| Crystal | Symmetry | Case | Functional | Remark | Result |
|---|---|---|---|---|---|
| barium titanium nitride Ba4TiN4 | P-1, triclinic | Fe_Ti defect | HSE06 hybrid DFT | further charges may be stable | E(2+/+) - E_VBM 0.53 eV; E_CBM - E(2+/+) 1.14 eV; E(+/−) - E_VBM 0.68 eV; E_CBM - E(+/−) 0.99 eV |
| strontium tin lead telluride SrSnPbTe3 | Imm2, orthorhombic | on the lattice of CaSnPbTe3 | DFT (PBEsol) | - | lowest zone-center optical phonon frequency (negative if imaginary) 39.09 cm-1 |
| BiSb3Se6 | P21/m, monoclinic | - | HSE06 hybrid DFT | - | calculated Eg^dir 1.45 eV; calculated SOC-corrected band gap 1.13 eV |
| intermetallic RhPdCu3 | Cm, monoclinic | - | r2SCAN meta-GGA | - | Rh 4d PDOS at EF (states/eV/Rh atom) 1.58; Pd 4d PDOS at EF (states/eV/Pd atom) 0.54; Cu 3d PDOS at EF (states/eV/Cu atom) 0.20 |
| amorphous AsTeSe (atomic ratio As:Te:Se = 42:23:35) | - | - | r2SCAN+rVV10 | a learned potential made the glass; this method failed its lab check; its conductivities tend to be low | harmonic Allen-Feldman heat conductivity at 300 K 0.142 W m-1 K-1; thermal diffusivity α at 300 K 0.109 mm²/s |
| AsCrGaO6 | P42nm, tetragonal | - | r2SCAN+U | - | average volume of gallium atoms by Bader partitioning 6.7 Å³; average volume of chromium atoms by Bader partitioning 6.8 Å³; average volume of arsenic atoms by Bader partitioning 5.9 Å³; average volume of oxygen atoms by Bader partitioning 11.0 Å³ |
| intermetallic MoRuNi2 | I-4m2, tetragonal | - | DFT-LDA | doubtful: it includes the strain energy of another functional's geometry | E_form -0.04 eV per atom |
| cesium lithium rhodium chloride Cs2LiRhCl6 | P-3m1, trigonal | - | r2SCAN+rVV10 | - | mean atomic volume 26.0 Å³/atom |
| intermetallic VRhGa2 | Fm-3m, cubic | - | r2SCAN meta-GGA | - | bare conduction-electron plasma energy Ep 5.19 eV; position of the lowest plasmon resonance 18.87 eV; solar-weighted absorptance of an optically thick sample 50 %; T_vis of a 10 nm film 29 %; average interband ε₂ between 800 and 2500 nm 11 |
| K2BaCr2O8 | R-3m | holes | HSE06+SOC | - | maximum PF/τ at 300 K 7.8 ×10¹⁰ W/(m K² s); maximum PF/τ at 600 K 16 ×10¹⁰ W/(m K² s); maximum PF/τ at 900 K 19 ×10¹⁰ W/(m K² s) |
| magnesium niobium oxide MgNb2O4 | Pbcm, orthorhombic | (110) surface plane, Nb2O-terminated, with 3 O beneath | r2SCAN meta-GGA | - | specific surface energy 1.91 J/m2 |
| calcium lanthanum antimonide CaLaSb4 | Cmmm, orthorhombic | - | r2SCAN+rVV10 | - | bare conduction-electron plasma energy Ep 5.65 eV; minimum Drude plasma frequency over polarization directions 1.40 eV; position of the lowest plasmon resonance 12.57 eV; −ε′/ε″ (633 nm) 0.37; solar-weighted absorptance of an optically thick sample 39 % |